1. tetragonal CsRbK2Sr4Bi4 [I4mm], +1.6% biaxial strain in the (001) plane: r²SCAN strong-absorption edge at α = 10 × 10⁴ cm⁻¹ 2.010 eV, reflectivity at 589 nm 29.73 %, index of refraction at 589 nm 3.290, k at 589 nm 0.568, index of refraction at 193 nm 0.891, k at 193 nm 1.177